crystal; space group; method; result
indium aluminum gallium nitride (In4AlGaN6); Pm; SOGGA11; "unit cell volume 167.4 Å³; number of formula units Z 1"
HfSnO4; R-3m; MACE-MPA-0 (machine-learned potential); "unit cell volume (hexagonal axes) 198.8 Å³; number of formula units Z 3"
RbTlHg2Sb2; P-3m1; r²SCAN; "conventional cell volume 209.1 Å³; number of atoms in the cell 6; volume per atom 34.84 Å³"
ScMg8Au6; R-3; r²SCAN; "unit cell volume (hexagonal axes) 908.1 Å³; number of formula units Z 3"
GaAl2N2Sb; I-4m2; PBEsol; "unit-cell volume 189.4 Å³; number of formula units Z 2"
SnSiO4; C2; vdW-DF; "volume of the conventional unit cell 413.2 Å³; number of atoms in the cell 24"
rubidium nickel palladium fluoride (Rb3NiPd2F9); P-3m1; r2SCAN+U; "volume of the conventional unit cell 225.8 Å³; number of atoms in the cell 15"
iron titanium fluoride (FeTiF8); Cmmm; r2SCAN+U+rVV10; cell volume (40 atoms) 490.0 Å³
vanadium iron ruthenium arsenide (V2FeRuAs2); P21/m; r²SCAN; volume of the conventional unit cell (Z = 2) 169.1 Å³
Sr3SiAs4; Pnma; r2SCAN+rVV10; "unit cell volume 849.9 Å³; number of atoms in the cell 32"
magnesium zinc oxide (MgZnO2); R-3m; PET-OMAD-S (machine-learned potential); "cell volume (hexagonal axes) 114.5 Å³; number of formula units Z 3"
lithium iron gallium oxide (Li4Fe3GaO8); P-4m2; r2SCAN+U; "cell volume (16 atoms) 142.2 Å³; volume per atom 8.890 Å³"
Fe2HfO4; Fd-3m; PBEsol; conventional cell volume (Z = 8) 641.8 Å³
Al2PSb; Fdd2; r²SCAN; "unit cell volume 785.7 Å³; number of formula units Z 8; volume per atom 24.55 Å³"
potassium protactinium hafnium nitride (KPaHf2N4); R3m; r²SCAN; "cell volume V (hexagonal axes) 342.5 Å³; number of formula units Z 3"
rubidium silver hafnium telluride (Rb2Ag2HfTe4); C222; r2SCAN+rVV10; "cell volume V (18 atoms) 616.1 Å³; volume per atom 34.23 Å³"
SiSn; I-4; BEEF-vdW; unit cell volume (20 atoms) 556.9 Å³
Cd-Rh-In compound CdRh2In; Fm-3m; PBEsol; unit cell volume (Z = 4) 256.0 Å³
zirconium zinc antimonide (Zr5Zn2Sb); I4/mcm; r²SCAN; "unit cell volume 671.7 Å³; number of atoms in the cell 32; volume per atom 20.99 Å³"
La-Pd-Ga compound LaPdGa5; P4/mmm; r²SCAN; "cell volume V 139.0 Å³; number of formula units Z 1"
Cd3SSe2; R3; r²SCAN; "unit cell volume (hexagonal axes) 998.2 Å³; number of formula units Z 6"
barium calcium telluride (Ba2CaTe3); P-3m1; PBEsol; cell volume (6 atoms) 228.2 Å³
In3AlP2As2; Pm; PBE; "conventional cell volume 211.0 Å³; number of atoms in the cell 8"
Hf-W-Pt compound Hf2WPt; P4/mmm; LDA; unit cell volume (4 atoms) 69.17 Å³
Au2PbP2; Cmcm; PBEsol; unit cell volume (20 atoms) 412.8 Å³
La-Ni-Cu compound LaNi5Cu7; Imm2; r²SCAN; "unit cell volume 331.2 Å³; number of formula units Z 2"
Sc-Ni-Au compound ScNi4Au; F-43m; rVV10; "cell volume 318.9 Å³; number of atoms in the cell 24; volume per atom 13.29 Å³"
Hf-Pt-Ni-Al compound HfPtNi2Al4; R3m; HSE06; unit cell volume (hexagonal axes, 24 atoms) 351.3 Å³
copper antimony diselenide; R3m; MACE-MPA-0 (machine-learned potential); unit-cell volume (hexagonal axes, Z = 3) 322.2 Å³
MoSSe; P-3m1; LDA; "cell volume V (Z = 2) 108.5 Å³; volume per atom 18.09 Å³"
Cs3K(NO3)2; P-3m1; r²SCAN; "unit cell volume 244.0 Å³; number of atoms in the cell 12"
CaC2-II; C2/c; r²SCAN; unit cell volume (Z = 4) 193.9 Å³